DFT results

Formula	Symmetry	Functional	Result
tetragonal Ba2HfPbO6	P4/mmm, tetragonal	GGA-PBEsol	conventional cell volume (Z = 1) 151.4 Å³
Zr4PdZn	Cmmm	optPBE-vdW	conventional cell volume 246.3 Å³; number of atoms in the cell 12
RbNaMn2P2	P4/nmm	r²SCAN	conventional cell volume 262.2 Å³; number of atoms in the cell 12
orthorhombic MgSO4	Cmcm, orthorhombic	r²SCAN	conventional cell volume 274.1 Å³; number of atoms in the cell 24; volume per atom 11.42 Å³